* CuRbSTe₂Zr (Cmcm): r2SCAN+rVV10 unit cell volume (24 atoms) 644.9 Å³, volume per atom 26.87 Å³
* cubic perovskite GeO₃Sr: rigid-ion Morse (force field) unit cell volume 56.09 Å³, number of atoms in the cell 5, volume per atom 11.22 Å³